{"compound": "RbZnGaBr6 (rubidium zinc gallium bromide)", "space_group": "P312", "system": "on the lattice of RbZnInBr6", "method": "r2SCAN", "static dielectric constant": 9.7}
{"compound": "Tl3NbS4 (thallium niobium sulfide)", "space_group": "I-43m", "system": "conduction-band electrons", "method": "r²SCAN+SOC", "Seebeck coefficient at 600 K (doping 1e+18 per cm³) [μV/K]": -601, "Seebeck coefficient at 600 K (doping 1e+19 per cm³) [μV/K]": -405, "Seebeck coefficient at 600 K (doping 1e+20 per cm³) [μV/K]": -222, "Seebeck coefficient at 600 K (doping 1e+21 per cm³) [μV/K]": -114}
{"compound": "BeZnTe2 (beryllium zinc telluride)", "space_group": "P-4m2", "system": "+1.6% uniaxial strain along [110]", "method": "PBEsol", "long-wavelength refractive index (mean over directions)": 2.870}
{"compound": "RuBiAsO", "space_group": "P4/nmm", "method": "HSE06", "calculated band gap [eV]": 0.00}